Calculated properties

crystal; symmetry; case; method; result
thorium oxide telluride; P4/nmm, No. 129; -; r2SCAN meta-GGA; total magnetic moment per atom 0.00 μB per atom
NaLiHgO2; P3m1; -; r2SCAN meta-GGA; "hull distance 165 meV/atom; cohesion energy 2.94 eV atom⁻¹; volumetric mass density 6.91 g/cm^3; formation energy with SOC -1.181 eV atom⁻¹"
sulvanite Cu3NbTe4; -; -; HSE06 hybrid DFT; "calculated minimum vertical gap between the valence and conduction bands 2.01 eV; calculated Eg (with SOC) 1.41 eV"
Tl2NpBr6; P-31m; -; HSE06 hybrid DFT; calculated minimum vertical gap between the valence and conduction bands 2.17 eV
beryllium zinc tin arsenide (BeZnSn2As4); I-4, No. 82; -; r2SCAN meta-GGA; r2SCAN band gap without spin-orbit coupling 0.80 eV
intermetallic Pd5Au2Sn; I4/mmm, No. 139; -; r2SCAN meta-GGA; "C11 223 GPa; C12 119 GPa; C13 157 GPa; C33 203 GPa; C44 82.7 GPa; C66 38.4 GPa"
C6H15Cl2N; P-1, No. 2; -; r2SCAN+rVV10; "⟨V_Bader⟩(C) 8.8 Å3; ⟨V_Bader⟩(H) 5.9 Å3; ⟨V_Bader⟩(N) 8.6 Å3; ⟨V_Bader⟩(Cl) 32.6 Å3"
Ni2SeTe2; P-1; (001) surface, 19.9 Å film; SevenNet-0 (machine-learned potential); surface energy per unit area 0.09 J/m^2